According to PBEsol, CsH2PO3S (Cm) has a conventional cell volume (Z = 2) of 262.1 Å³ and a volume per atom of 16.38 Å³.
At the r2SCAN level, Sc3S4 (C2/m) shows a conventional cell volume of 282.1 Å³ and a number of formula units Z of 2.
At the r2SCAN level, InZn2Gd (Pmma) shows a conventional cell volume (Z = 2) of 163.9 Å³.
According to PBEsol+D3, Ba3In4O9 (R32) has a conventional cell volume (hexagonal axes, Z = 3) of 740.6 Å³.
According to r2SCAN, NiFeGe (P-62m) has a conventional cell volume of 113.1 Å³ and a number of atoms in the cell of 9.
According to PBEsol, IrNiCu4 (P4/mmm) has a conventional cell volume (Z = 1) of 70.31 Å³.
According to r2SCAN, Al2IrCu3Ta2 (P4mm) has a conventional cell volume (8 atoms) of 112.0 Å³.
At the HSE06 level, In4AuSb5 (Imm2) shows a conventional cell volume of 676.4 Å³, a number of formula units Z of 2 and a volume per atom of 33.82 Å³.
According to optB88-vdW, WNbSe4 (P-6m2) has a conventional cell volume (Z = 1) of 133.7 Å³.
According to PBEsol, Ga5N2PBi2 (R3m) has a conventional cell volume (hexagonal axes, Z = 3) of 571.5 Å³ and a volume per atom of 19.05 Å³.
According to r2SCAN, dysprosium disulfide (P4/nmm) has a conventional cell volume (6 atoms) of 117.9 Å³.
At the PET-MAD-S 1.6 (machine-learned potential) level, dizirconium silicide (I4/mmm) shows a conventional cell volume of 237.2 Å³ and a number of atoms in the cell of 12.
According to r2SCAN, Mo13Nb2Ta (P4/mmm) has a conventional cell volume of 255.9 Å³ and a number of formula units Z of 1.
According to PBEsol, Mo2BSi (P63/mmc) has a conventional cell volume of 102.6 Å³ and a number of atoms in the cell of 8.
At the r²SCAN+rVV10 level, PtNiSe4 (P2/m) shows a conventional cell volume (6 atoms) of 116.8 Å³.
According to r2SCAN, PaLuO4 (P4/mmm) has a conventional cell volume of 75.18 Å³ and a number of formula units Z of 1.